DFT (r2SCAN) gives monoclinic Sn$_2$GeSi in Cm, #8 a volume of 27.8 Å³/atom.
DFT (r2SCAN) gives triclinic LuNaP$_2$S$_6$ in P$\bar{1}$, #2 (at T = 300 K) a frequency below which heat is carried in 100 nm grains (50%) of 33 cm-1 and a frequency below which heat is carried in 100 nm grains (90%) of 143 cm-1.
r2SCAN+rVV10 predicts that rhombohedral Bi$_3$Mg$_3$La in R$\bar{3}$, #148 has an electron density of states mass of 3.3 m_e, an effective density of conduction states at 300 K of 1.5e+20 per cm³, a distance to the next conduction band of 0.08 eV, a hole mass of 0.43 m_e, a hole density of states mass of 0.94 m_e and an effective density of valence states at 300 K of 2.3e+19 per cm³.
DFT (r2SCAN) predicts that Y3RhIr2ZnSn2 in Amm2 has a permittivity at 633 nm (ε1) of 1.1 and a permittivity at 633 nm (ε2) of 14.
r2SCAN+rVV10 gives triclinic C$_{19}$H$_{13}$BrO$_3$S in P$\bar{1}$, #2 an energy above hull of 237 meV/atom, a cohesive energy of 5.24 eV/atom and a density of 1.76 g/cm³.
DFT (r2SCAN) gives rhombohedral MgY$_3$La$_3$S$_8$ in R$\bar{3}$m, #166 a wavelength (dip in reflectance) of 440 nm and a reflectance (dip in reflectance) of 7 %.
HSE06 with spin–orbit coupling predicts that valence-band holes in rhombohedral lutetium carbodiimide (Lu$_2$(CN$_2$)$_3$) in R$\bar{3}$c, #167 has a Seebeck coefficient at 600 K (doping 1e+18 per cm³) of 805 μV/K, a Seebeck coefficient at 600 K (doping 1e+19 per cm³) of 607 μV/K, a Seebeck coefficient at 600 K (doping 1e+20 per cm³) of 409 μV/K and a Seebeck coefficient at 600 K (doping 1e+21 per cm³) of 212 μV/K.
DFT (r2SCAN) gives orthorhombic NiY$_4$Se$_3$ in Cmmm, #65 (remark: metallic, and in good metals electrons carry most of the heat) a bulk over shear modulus of 1.72, a longitudinal sound speed of 4.74 km/s, a transverse sound speed of 2.72 km/s, a mean sound speed of 3.02 km/s, a Debye temperature of 312 K and a minimum lattice thermal conductivity of 0.68 W/(m K).
DFT (r2SCAN) predicts that orthorhombic TbAsSe in Pnma, #62 has a mean Bader basin volume (Tb) of 16.2 Å³, a mean Bader basin volume (As) of 23.4 Å³ and a mean Bader basin volume (Se) of 27.9 Å³.
DFT (r2SCAN) gives orthorhombic AlGa$_2$PdCa in Imm2, #44 an elastic constant (C44) of 36.1 GPa, an elastic constant (C55) of 34.0 GPa and an elastic constant (C66) of 32.3 GPa.
PET-OMat-S (machine-learned potential) gives rhombohedral magnesium nitride (Mg$_3$N$_2$) in R$\bar{3}$c, #167 (under 16 GPa pressure) a mean lattice thermal conductivity at 300 K of 16.61 W/(m K), a lattice thermal conductivity across the c axis at 300 K of 15.86 W/(m K), a lattice thermal conductivity along the c axis at 300 K of 18.10 W/(m K) and a mean lattice thermal conductivity at 300 K with a single isotope of each element of 17.20 W/(m K).
r2SCAN+rVV10 gives Ba5As3H in P63/mcm a volume of 32.0 Å³/atom.
DFT (r2SCAN) predicts that La2CoAu in Amm2 has an elastic constant (C44) of 20.7 GPa, an elastic constant (C55) of 23.5 GPa and an elastic constant (C66) of 18.6 GPa.
DFT (r2SCAN) predicts that Ba2GdPaO6 in Fm-3m has an energy above hull of 44 meV/atom, a cohesive energy of 6.71 eV/atom, a density of 7.24 g/cm³ and a formation energy with spin-orbit coupling of -3.569 eV/atom.
DFT (PBEsol) gives rhombohedral BiCu$_2$KCl$_6$ in R$\bar{3}$, #148 a shear modulus (Hill average) of 4.22 GPa, a Young's modulus (Hill average) of 11.65 GPa, an elastic constant C11 of 29.60 GPa, an elastic constant C12 of 16.40 GPa, an elastic constant C13 of 14.98 GPa and an elastic constant C33 of 14.15 GPa.
r2SCAN+rVV10 predicts that trigonal BiGeTe$_3$ in P$\bar{3}$1m, #162 has an electron density of states mass of 0.32 m_e, an effective density of conduction states at 300 K of 4.6e+18 per cm³, a distance to the next conduction band of 0.61 eV, a hole mass of 0.47 m_e, a hole density of states mass of 0.70 m_e and an effective density of valence states at 300 K of 1.5e+19 per cm³.
HSE06 with spin–orbit coupling predicts that electron transport in rhombohedral AlTa$_3$P$_6$O$_{24}$ in R3, #146 (remark: The electrons are so heavy that they may hop rather than move in bands, which the calculation assumes) has a Seebeck coefficient at 900 K (doping 1e+18 per cm³) of -785 μV/K, a Seebeck coefficient at 900 K (doping 1e+19 per cm³) of -587 μV/K, a Seebeck coefficient at 900 K (doping 1e+20 per cm³) of -388 μV/K and a Seebeck coefficient at 900 K (doping 1e+21 per cm³) of -188 μV/K.
r2SCAN+rVV10 gives Y5Mn2Te2 in Cmcm a mean Bader basin volume (Mn) of 29.0 Å³.
r2SCAN+U shifted to the HSE06 gap gives orthorhombic CdCoAsO$_5$H in Pnma, #62 a calculated onset above band gap of 1.41 eV, an onset of direct absorption at 10 per μm of 4.98 eV, a direct absorption at 589 nm of 0.00 per μm and an efficiency of an ideal solar cell 0.5 μm thick by direct absorption of 0.8 %.
DFT (r2SCAN) predicts that La3CmO4Cl4 in Pmm2 has a sizes of spin moments (with spin-orbit coupling, Cm) of 6.20 μB.
r2SCAN+rVV10 gives orthorhombic Au$_3$Ba$_3$As$_2$ in Cmcm, #63 a states at the Fermi level of 0.26 per eV per atom.
r2SCAN+rVV10 with HSE06 band edges gives a N-for-Se substitution in orthorhombic Ge$_2$SeS in Pmc2$_1$, #26 (remark: further charges may be stable) a transition level above valence band (0/-1) of 0.27 eV and a transition level below conduction band (0/-1) of 1.28 eV.
r2SCAN+rVV10 gives YGa2 in P6/mmm a magnetic moment of 0.00 μB/atom.
DFT (r2SCAN) predicts that gamma′-Co$_3$Ta has a mean field temperature of 371 K, a Curie Weiss temperature of 371 K and a magnon bandwidth of 419 meV.
DFT (r2SCAN) predicts that Hf2Si in P-62m has a mean interband ε2 from 800 to 2500 nm of 26.
DFT (r2SCAN) predicts that tetragonal Ag$_3$NiSc$_4$ in P4/mmm, #123 has a unscreened plasma energy of free electrons of 5.34 eV, a lowest plasmon of 11.48 eV, a plasmonic quality −ε1/ε2 at 633 nm of 0.25, a sunlight absorbed by an opaque piece of 41 %, a daylight through a 10 nm film of 50 % and a width of hyperbolic range of 0.00 eV.
hybrid DFT (HSE06) gives CuAl2PTe2 in I-4m2 a calculated smallest direct gap of 1.576 eV.
DFT (r2SCAN) predicts that tetragonal Be$_2$GeSiN$_4$ in I$\bar{4}$, #82 has a nearest neighbours (Si–N) of 1.75 Å, a nearest neighbours (Be–N) of 1.76 Å and a nearest neighbours (Ge–N) of 1.85 Å.
hybrid DFT (HSE06) predicts that an Y–F defect pair ($\mathrm{Y_{Ge}}$–$\mathrm{F_{O}}$) in alpha-quartz germanium dioxide in P3$_1$21, #152 has a transition level above valence band (+1/0) of 1.23 eV, a transition level below conduction band (+1/0) of 4.24 eV, a transition level above valence band (0/-2) of 5.12 eV and a transition level below conduction band (0/-2) of 0.34 eV.
MACE-MPA-0 (machine-learned potential) gives Ta5WV4 in P4/mmm a volume of 16.0 Å³/atom.
r2SCAN+rVV10 gives the (10-1) face of PrSb3S6 in P2_1/m a surface energy of 0.29 J/m2.
DFT (r2SCAN) predicts that ScPdZn3 in Pm-3m (remark: metallic, and in good metals electrons carry most of the heat) has a bulk over shear modulus of 2.32, a longitudinal sound speed of 4.85 km/s, a transverse sound speed of 2.54 km/s, a mean sound speed of 2.84 km/s, a Debye temperature of 335 K and a minimum lattice thermal conductivity of 0.87 W/(m K).